Computed values

Task: estimate the DFT-r2SCAN result for MnIr4Al3 (space group Pmmm).
Answer: elastic modulus c11 390 GPa, elastic modulus c12 167 GPa, elastic modulus c13 167 GPa, elastic modulus c22 424 GPa, elastic modulus c23 127 GPa and elastic modulus c33 433 GPa

Task: estimate the DFT-r2SCAN result for the (101̄3) face of GeSiTe₃ (space group P3̄1m).
Answer: surface energy 0.1 J m-2

Q: What does DFT-HSE06 give for CaMg₂Ni₂ (space group I4/mmm)?
A: The calculated band gap is 0.0 eV.

Task: estimate the r2SCAN+rVV10 result for Sr₃Ca₄Bi₄ (space group Immm).
Answer: N(EF) 0.33 per eV per atom